DFT results

Calculations on K3 Pa1 Te8 in I-42m with r2SCAN+rVV10 yield a theoretical direct band gap with SOC of 0.79 eV.
With r2SCAN+rVV10, we obtain for Cd1 Cl6 Pb2 in Pnnm a theoretical direct band gap with SOC of 3.23 eV.
With r2SCAN+rVV10, we obtain for Au1 Cs1 S3 in C2/c a theoretical direct band gap with SOC of 2.32 eV.
With r2SCAN+rVV10, we obtain for Bi1 Ca2 Cs2 Sb1 in P4mm a theoretical direct band gap with SOC of 1.53 eV.
With r2SCAN, we obtain for Au1 La4 Li1 O8 in Cmmm a theoretical direct band gap with SOC of 2.14 eV.
With r2SCAN+rVV10, we obtain for Bi3 I7 Se1 in P3m1 a theoretical direct band gap with SOC of 1.29 eV.
With r2SCAN, we obtain for F4 Hg1 Sr1 in P4/mmm a theoretical direct band gap with SOC of 2.77 eV.
Calculations on Al2 I8 Mg1 in C2/m with r2SCAN+rVV10 yield a theoretical direct band gap with SOC of 3.09 eV.
With r2SCAN+rVV10, we obtain for Cl3 K1 Rb1 Tl1 in P2_1/m a theoretical direct band gap with SOC of 3.37 eV.
Calculations on O8 P2 Ta1 Tl1 in C2/m with r2SCAN yield a theoretical direct band gap with SOC of 3.72 eV.
In the lab, S3 Sn1 Tl2 (monoclinic, C2/m) shows a band gap of 1.44 eV. With r2SCAN+rVV10, we obtain for S3 Sn1 Tl2 in P-1 a theoretical direct band gap with SOC of 1.77 eV.
With r2SCAN, we obtain for Ba3 Ca1 O6 Pb2 in P-3m1 a theoretical direct band gap with SOC of 2.85 eV.